trigonal ZrAl2S5 in P-3m1 was studied in r2SCAN+rVV10, where its calculated density equals 2.88 g cm⁻³, its energy above the lowest-energy combination of other phases equals 100 meV atom⁻¹, its E_coh equals 4.97 eV per atom and its density of states at the Fermi level equals 0.11 per eV per atom.
Within DFT (r2SCAN), orthorhombic Ga2RhNi5 in Pbam is found to have a nickel 3d occupation number per atom of 8.8, an occupied Ni 3d band center relative to the Fermi level of -1.88 eV, a rhodium 4d occupation number per atom of 8.4, an occupied Rh 4d band center relative to the Fermi level of -2.77 eV, a gallium 4s occupation number per atom of 1.3 and an occupied Ga 4s band center relative to the Fermi level of -7.48 eV.
Within DFT (r2SCAN), the (10-10) surface of FeCoAl in P3m1 (ending in CoAl over FeCo and, on the other side, ending in FeAl over FeCo) is found to have an average surface formation energy of 2.40 J/m^2 and a mean direction-averaged surface stress (tensile positive) of 2.4 N/m.
Rh3InSnS2 in R-3m was studied in DFT (r2SCAN), where its modulus of elasticity in shear equals 59.9 GPa, its Young's modulus equals 154 GPa, its Poisson ratio (ν) equals 0.28, its calculated density equals 8.09 g cm⁻³, its bulk modulus equals 118 GPa and its universal elastic anisotropy index equals 0.09.
Within r2SCAN+rVV10, triclinic SnRb4SiSe6 in P1 is found to have a distance between the nearest silicon and selenium atoms of 2.23 angstrom, a distance between the nearest tin and selenium atoms of 2.46 angstrom and a distance between the nearest rubidium and selenium atoms of 3.34 angstrom.
Within DFT (r2SCAN), a neutral In-site vacancy in orthorhombic In4Rh2Y5 in Pbam (Wyckoff position 4h (0.21, 0.57, 0.5), in the In-rich limit) is found to have an E_f (unrelaxed) of 2.31 eV and a change in net magnetic moment of 0.0 μB.
hexagonal ordered Ti3In0.5Ga0.5 in P-6m2 was studied in DFT (PBEsol), where its frequency of the lowest Γ-point optical mode (negative values denote imaginary frequencies) equals 109.0 cm⁻¹.
Sn-site In in monoclinic SnCaBa2Se4 in P2/m (1 out of 4) was studied in DFT (PBEsol), where its total spin moment per cell equals 0.957 μB and its maximum local spin moment equals 0.287 μB.
the largely disordered LuPt/amorphous Al2O3 interface, interfacial oxygen 2 nm⁻² was studied in DFT (r2SCAN) (remark: a learned potential made the glass; this method failed its lab check), where its effective workfunction Φ_eff equals 3.608 eV.
trigonal Bi3Sr9N2 in P-3m1 was studied in r2SCAN+rVV10, where its bandgap calculated with spin–orbit coupling (SOC) equals 0.00 eV.
trigonal AgSeF6 in P312 was studied in DFT (r2SCAN), where its DOS at the Fermi level equals 0.27 per eV per atom.
trigonal AlGa7N5As3 in P3m1 (biaxially strained by -1.5% in the (0001) plane) was studied in SOGGA, where its DOS within ~0.4 eV of EF equals 0.105 states/eV per atom, its E_strain equals 5.255 meV atom⁻¹ and its average of the two in-plane principal stresses (tension taken as positive) equals -3.784 GPa.